Q: What does the RPA on a second structure type (on r2SCAN's orbitals) give for O3-ScNaO2 (space group R-3m)?
A: The RPA relative energy of the chalcopyrite phase is 234 meV per atom and the abs(ΔE_RPA) vs. the chalcopyrite phase is 234 meV per atom.